## Mg2PbF6 in P-31m
LDA results
calculated bandgap energy: 4.93 eV

## Bi(0001) on TaN(001) (rock salt structure)
r2SCAN+rVV10 results
θc: 0 degrees
interfacial distance: 2.78 Å